First-principles data

According to HSE06, hydrogen at an interstitial site (H_i) in zinc-blende Si0.5Ge0.5 (ordered arrangement of the alloy atoms) has a total magnetic moment in charge state +1 of 0 Bohr magnetons and a total magnetic moment in charge state -1 of 0 Bohr magnetons.
At the HSE06 level, a complex of a nitrogen monovacancy and hydrogen at an interstitial site (V_N–H_i) in GaN (remark: the atom fills the vacancy) shows a total magnetic moment in charge state +2 of 0 Bohr magnetons.
According to HSE06, a complex of an arsenic-for-germanium substitution and a nitrogen-for-oxygen substitution (As_Ge–N_O) in rutile GeO2 (space group P42/mnm) (remark: As_Ge–N_O(+6) may not be converged; the host may rearrange around As_Ge–N_O(+6)) has a total magnetic moment in charge state +6 of 0 Bohr magnetons.
At the HSE06 level, a complex of a phosphorus-for-silicon substitution and a carbon monovacancy (P_Si–V_C) in 3C-SiC (space group F-43m) shows a total magnetic moment in charge state +3 of 0 Bohr magnetons, a total magnetic moment in charge state +2 of 1 Bohr magnetons, a total magnetic moment in charge state +1 of 0 Bohr magnetons and a total magnetic moment in charge state 0 of 1 Bohr magnetons.
At the HSE06 level, a gallium-for-zirconium substitution (Ga_Zr) in monoclinic ZrO2 (remark: the host may rearrange around Ga_Zr(+2)) shows a total magnetic moment in charge state +2 of 3 Bohr magnetons.
At the HSE06 level, a complex of a gallium-for-silicon substitution and a gallium-for-silicon substitution (Ga_Si–Ga_Si) in alpha-quartz SiO2 (remark: the host may rearrange around Ga_Si–Ga_Si(+1)) shows a total magnetic moment in charge state +1 of 1 Bohr magnetons.
According to HSE06, a complex of a hafnium-for-silicon substitution and a hafnium-for-silicon substitution (Hf_Si–Hf_Si) in beta-Si3N4 (remark: some electrons of Hf_Si–Hf_Si(-3) may be the host's own) has a total magnetic moment in charge state -3 of 1 Bohr magnetons.
According to HSE06, a complex of an aluminum-for-zinc substitution and a tin-for-gallium substitution (Al_Zn–Sn_Ga) in InGaZnO4 (space group P2/m) (ordered arrangement of the alloy atoms) has a total magnetic moment in charge state +2 of 0 Bohr magnetons.